crystal	space group	measured	theory	remark	result
TiIr3(110)/AlSb(110) interface	-	-	r2SCAN+rVV10	this method failed a lab check: work of separation	W_sep 3.11 J m-2
Ta3C (tantalum carbide)	Pmmn	-	r²SCAN	-	Ta 5d orbital occupancy per atom 3.9; occupied Ta 5d band centre relative to EF -2.55 eV; C 2p orbital occupancy per atom 3.3; occupied C 2p band centre relative to EF -4.64 eV
CsSn4Bi3 intermetallic	P4/mmm	-	GGA-PBEsol	without LO-TO splitting	highest-frequency Γ mode without LO–TO splitting 138 cm-1
MoB2 (molybdenum boride)	R-3m	MoB2 (phase not stated): density 7.78 g/cm³ (X-ray density)	vdW-DF3-opt2	-	calculated density 6.84 g/cc; decomposition energy ΔEd (compound minus competing phases) 100 meV per atom; total density of states (TDOS) at EF 0.14 per eV per atom
Cu(111)/BaO2H2(001) interface	-	-	r2SCAN+rVV10	this method failed a lab check: work of separation	W_sep 0.744 J m-2
cesium-intercalated graphite (CsC8)	P6222	-	r²SCAN	-	bulk modulus 104 GPa
ZrZn2Al intermetallic	P4/mmm	-	r²SCAN	-	ΔHf -0.43 eV per atom
La5Ni6 intermetallic	Cmmm	-	r²SCAN	-	La 5d orbital occupancy per atom 2.3; occupied La 5d band centre relative to EF -2.09 eV; La 4f orbital occupancy per atom 0.2; occupied La 4f band centre relative to EF -1.64 eV; Ni 3d orbital occupancy per atom 8.9; occupied Ni 3d band centre relative to EF -1.85 eV